Calculated properties

Co5Rh2 (C2/c)
functional: r2SCAN
volume of the conventional unit cell: 330.4 Å³
number of formula units Z: 4
volume per atom: 11.80 Å³

Zr2BBi (No. 194)
functional: PBEsol
volume of the conventional unit cell: 154.6 Å³
number of atoms in the cell: 8

ZnBe3Mn12Nb8 (No. 10)
functional: r2SCAN
volume of the conventional unit cell: 334.8 Å³
number of atoms in the cell: 24
volume per atom: 13.95 Å³

La2NiSe2S2 (I4/mmm)
functional: r2SCAN
volume of the conventional unit cell: 318.9 Å³
number of atoms in the cell: 14

HgFe5 (No. 65)
functional: PBEsol
volume of the conventional unit cell: 151.2 Å³
number of atoms in the cell: 12

GaMnIr2 (No. 123)
functional: r2SCAN
volume of the conventional unit cell: 55.48 Å³
number of atoms in the cell: 4

YbCaO2 (No. 166)
functional: PBE0
volume of the conventional unit cell (hexagonal axes): 170.0 Å³
number of atoms in the cell: 12

InS (P63/mmc)
functional: rev-vdW-DF2
volume of the conventional unit cell (Z = 4): 214.2 Å³
volume per atom: 26.77 Å³

Ru2Ir (No. 71)
functional: r2SCAN-L
volume of the conventional unit cell: 84.29 Å³
number of formula units Z: 2

Ba2Pb2HfZr3O12 (P-4m2)
functional: HSE06
volume of the conventional unit cell: 289.3 Å³
number of atoms in the cell: 20

RhAsSe (No. 198)
functional: r2SCAN+D3(BJ)
volume of the conventional unit cell (Z = 4): 209.5 Å³

Pb3Sc5 (No. 193)
functional: PBEsol
volume of the conventional unit cell: 377.0 Å³
number of atoms in the cell: 16

Be2CuPd3 (No. 123)
functional: r2SCAN
volume of the conventional unit cell: 70.86 Å³
number of atoms in the cell: 6

CuScLa2 (No. 99)
functional: LDA
volume of the conventional unit cell (Z = 1): 96.16 Å³
volume per atom: 24.04 Å³

Cd23Hg8AgTe32 (No. 111)
functional: r2SCAN+rVV10
volume of the conventional unit cell: 2207 Å³
number of atoms in the cell: 64

double perovskite NbScBa2O6
functional: PBE
volume of the conventional unit cell (40 atoms): 573.5 Å³

In2Ag2MgSr (No. 12)
functional: HSE06
volume of the conventional unit cell (Z = 2): 303.9 Å³
volume per atom: 25.32 Å³

In2Ga6Te3Se5 (P3m1)
functional: SevenNet-l3i5+D3(BJ) (machine-learned potential)
volume of the conventional unit cell (16 atoms): 449.2 Å³

Pb2Zn2S3Se (P3m1)
functional: PET-OMat-S (machine-learned potential)
volume of the conventional unit cell (8 atoms): 225.0 Å³

Ca3Na2I8 (No. 166)
functional: r2SCAN
volume of the conventional unit cell (hexagonal axes, Z = 3): 1635 Å³

SnHfH4 (No. 166)
functional: r2SCAN
volume of the conventional unit cell (hexagonal axes, 18 atoms): 209.2 Å³

Sn4Ga5Lu15 (No. 63)
functional: r2SCAN
volume of the conventional unit cell: 2395 Å³
number of formula units Z: 4
volume per atom: 24.95 Å³

FeMn3As2 (No. 72)
functional: r2SCAN
volume of the conventional unit cell (24 atoms): 361.4 Å³
volume per atom: 15.06 Å³

VW3GeSi7 (No. 44)
functional: PBEsol
volume of the conventional unit cell: 322.0 Å³
number of atoms in the cell: 24
volume per atom: 13.42 Å³